{"formula": "Lu3Si5 on Si, doped to 3 × 10²⁰ cm⁻³", "xc": "GGA-PBEsol", "ideal work of adhesion [J/m^2]": 2.77}